| Crystal | Symmetry | Functional | Remark | Index of refraction n for 193 nm light |
|---|---|---|---|---|
| tetragonal YAu2SnAl | P4/nmm | DFT-r2SCAN | doubtful: two programs disagree under PBEsol | 1.059 |